Y2ScH6 (I4/mmm, No. 139) by DFT (r2SCAN) → net moment per formula unit 0.00 μB
BaSrTa2O7 (Immm, No. 71) by DFT (r2SCAN) → net moment per formula unit 0.00 μB
Ni6Ag3Cd2In13 (Amm2) by DFT (r2SCAN) → net moment per formula unit 0.00 μB
ZrTiNi2Si2 (Pmn21, No. 31) by DFT (PBE) → net moment per formula unit 0.00 μB
Ir3S8 (R-3, No. 148) by DFT (PBEsol) → net moment per formula unit 0.00 μB
Mn4CrO8 (C2/m) by DFT (r2SCAN) (remark: other calculations of this phase find no net moment) → net moment per formula unit 17.99 μB
D03 Mn3Si by DFT (r2SCAN) → net moment per formula unit 3.00 μB
Cu2Co2PtNi (P4/mmm) by DFT (PBEsol) (remark: another spin order may be lower) → net moment per formula unit 4.05 μB